Calculated properties

Formula, Space group, Theory, Average electronic contribution to the dielectric constant
tetragonal Ag2HgSiSe4, #121, r2SCAN+rVV10 and r2SCAN, 9.09